When Nb₂CAs MAX phase [P6₃/mmc] is calculated with rVV10, the longitudinal speed of sound is 6.71 km/s, the transverse speed of sound is 3.85 km/s and the Debye temperature is 515 K. When it is measured, the Debye temperature is 520 K (211 MAX phase, calorimetric).